DFT results

CaFeSiO4·H2O (space group Cc) by r2SCAN+U → field gradient Vzz (Ca) 1.35 ×10²¹ V/m², field gradient's asymmetry (Ca) 0.89, quadrupole coupling size (Ca) 1.33 MHz, highest NQR line (Ca) 0.262 MHz, field gradient Vzz (Fe) 15.0 ×10²¹ V/m², field gradient's asymmetry (Fe) 0.38
Ga4Rh4Sr3 (space group I-43m, cubic) by r2SCAN meta-GGA → field gradient Vzz (Ga) -9.04 ×10²¹ V/m², field gradient's asymmetry (Ga) 0.00, quadrupole coupling size (Ga) 37.4 MHz, highest NQR line (Ga) 18.7 MHz
Ru5VZr6 (space group Immm, orthorhombic) by r2SCAN meta-GGA → field gradient Vzz (V) 0.37 ×10²¹ V/m², field gradient's asymmetry (V) 0.95, quadrupole coupling size (V) 0.461 MHz, highest NQR line (V) 0.089 MHz
CsTbCdSe3 (space group Cmcm) by r2SCAN+rVV10 → field gradient Vzz (Cs) 5.17 ×10²¹ V/m², field gradient's asymmetry (Cs) 0.17, quadrupole coupling size (Cs) 0.429 MHz, highest NQR line (Cs) 0.092 MHz, field gradient Vzz (Cd) -7.12 ×10²¹ V/m², field gradient's asymmetry (Cd) 0.06